Calculated properties

1. Bi2Pd3Se2 in I213: DFT (r2SCAN) plasma frequency 3.45 eV, rms Fermi velocity 6.36 ×10⁵ m/s, resistivity times mean free path 27.3 ×10⁻¹⁶ Ω m²
2. SeSn in R-3m: r2SCAN+rVV10 magnetic moment 0.00 μB per atom